Calculated properties

Crystal	Space group	Theory	Result
FeNi<sub>2</sub>Te<sub>4</sub>	No. 12	DFT-PBEsol	conventional cell volume 268.2 Å³; number of formula units Z 2
CSi	No. 194	DFT-r2SCAN	conventional cell volume (4 atoms) 33.23 Å³
Co<sub>2</sub>La<sub>2</sub>O<sub>3</sub>Se<sub>2</sub>	No. 139	DFT-r2SCAN	unit-cell volume 306.0 Å³; number of atoms in the cell 18
LuNiP	No. 216	DFT-r2SCAN	cell volume V 197.5 Å³; number of atoms in the cell 12
BMn<sub>2</sub>O<sub>4</sub>	No. 14	r²SCAN+U	cell volume (28 atoms) 288.7 Å³; volume per atom 10.31 Å³
CrHf<sub>2</sub>N<sub>4</sub>Nb	No. 119	PET-OMat-S (machine-learned potential)	cell volume (16 atoms) 175.4 Å³
Mo<sub>2</sub>NbSe<sub>6</sub>	No. 8	rVV10	conventional cell volume (Z = 2) 389.4 Å³; volume per atom 21.63 Å³
As<sub>2</sub>CuMgY	No. 8	HSE12+SOC	unit-cell volume (Z = 2) 206.9 Å³
CsCrF3	P4/mbm	DFT-PBE	cell volume V 183.0 Å³; number of atoms in the cell 10
Ca<sub>2</sub>NiO<sub>6</sub>Pt	No. 164	LDA+U	unit cell volume 116.0 Å³; number of formula units Z 1; volume per atom 11.60 Å³
B<sub>11</sub>BeC<sub>3</sub>	No. 8	DFT-r2SCAN	volume of the conventional unit cell 213.0 Å³; number of formula units Z 2
D022 Al<sub>3</sub>V	No. 139	OFR2	unit cell volume (Z = 2) 114.7 Å³
gamma-H<sub>2</sub>V	No. 225	DFT-PBEsol	unit cell volume (Z = 4) 72.26 Å³
AuFeO<sub>7</sub>V<sub>2</sub>	No. 5	DFT-PBE	volume of the conventional unit cell 293.3 Å³; number of atoms in the cell 22
GaIn<sub>3</sub>N<sub>7</sub>Sc<sub>3</sub>	No. 160	DFT-r2SCAN	unit cell volume (hexagonal axes, 42 atoms) 488.3 Å³
hcp Zn	No. 194	DFT-r2SCAN	conventional cell volume 28.39 Å³; number of atoms in the cell 2; volume per atom 14.19 Å³